DFT results

r2SCAN+U predicts that SrCdMn₂F₈ (Cmmm) has a magnetic moment of 0.00 μB/formula unit.